Calculated properties

Li2 Mg1 Nb4 O8 (P2/m, monoclinic) by r2SCAN => volume of the conventional unit cell (15 atoms) 154.0 Å³, volume per atom 10.27 Å³
Na2 S3 Th1 (P6₃/mmc, hexagonal) by r2SCAN+rVV10 => volume of the conventional unit cell (12 atoms) 287.0 Å³, volume per atom 23.92 Å³
Cd1 Mg1 Te2 (Cm, monoclinic) by PET-MAD-S 1.6 (machine-learned potential) => volume of the conventional unit cell 550.4 Å³, number of formula units Z 4, volume per atom 34.40 Å³
F4 Ir1 (Fdd2, orthorhombic) by PBE => volume of the conventional unit cell 556.8 Å³, number of atoms in the cell 40
Hg3 Mg2 Te8 Zn3 (P3m1, trigonal) by r2SCAN => volume of the conventional unit cell 519.4 Å³, number of atoms in the cell 16
O9 P2 Si2 (I4/m, tetragonal) by r2SCAN => volume of the conventional unit cell 367.9 Å³, number of formula units Z 2
As5 In7 P2 (R3m, rhombohedral) by PBEsol => volume of the conventional unit cell (hexagonal axes, Z = 3) 1150 Å³
FePt2 (Immm) by HSE06 (remark: doubtful: it relaxed to a cell whose proportions differ from the given one's by over 8%) => volume of the conventional unit cell (6 atoms) 87.84 Å³
La2AlSe5 (P21/c) by r2SCAN+rVV10 => volume of the conventional unit cell (32 atoms) 794.6 Å³
Al1 La1 O6 Sc2 (P3̄m1, trigonal) by PBEsol => volume of the conventional unit cell 129.4 Å³, number of atoms in the cell 10
Ba2 O6 Sn1 Ti1 (Fm3̄m, cubic) by PBE => volume of the conventional unit cell (Z = 4) 563.0 Å³
Ga1 O3 Y1 (P4mm, tetragonal) by r2SCAN+D3(BJ) => volume of the conventional unit cell 61.33 Å³, number of atoms in the cell 5
Mo1 O6 W1 (P2₁, monoclinic) by r2SCAN => volume of the conventional unit cell 218.9 Å³, number of atoms in the cell 16
Al2 As1 P1 (P3m1, trigonal) by PBE+D3(BJ) => volume of the conventional unit cell (4 atoms) 86.09 Å³, volume per atom 21.52 Å³
C₁₈H₁₀O₄ (P1̄, triclinic) by rVV10 => volume of the conventional unit cell (32 atoms) 311.7 Å³
Sc2InGaN4 (Pmm2) by PET-OMat-S (machine-learned potential) => volume of the conventional unit cell 92.20 Å³, number of formula units Z 1
N1 Na1 O3 (R3m, rhombohedral) by r2SCAN => volume of the conventional unit cell (hexagonal axes, 15 atoms) 178.7 Å³
Ge1 Hf1 O8 Sn2 (Cmmm, orthorhombic) by LDA => volume of the conventional unit cell 269.3 Å³, number of atoms in the cell 24
Pt1 Si3 Y2 (Fmmm, orthorhombic) by r2SCAN => volume of the conventional unit cell 936.5 Å³, number of formula units Z 8
BaTi2SnO6 (Fm-3m) by PBEsol => volume of the conventional unit cell 490.9 Å³, number of atoms in the cell 40
Co1 Ni1 Pt1 Si6 (Imm2, orthorhombic) by r2SCAN => volume of the conventional unit cell (Z = 2) 246.7 Å³
Co1 Ir1 Ta1 Zn1 (F4̄3m, cubic) by PET-OMat-S (machine-learned potential) => volume of the conventional unit cell 229.2 Å³, number of formula units Z 4, volume per atom 14.32 Å³
Ru3 W1 (Pmm2, orthorhombic) by PBEsol => volume of the conventional unit cell (4 atoms) 55.64 Å³, volume per atom 13.91 Å³
Al4 Ge12 Na4 Si7 (P4̄3n, cubic) by r2SCAN => volume of the conventional unit cell (Z = 2) 1188 Å³